Computed values

With r2SCANh, we obtain for Bi6ThO12 (#1) a conventional cell volume (Z = 1) of 301.3 Å³.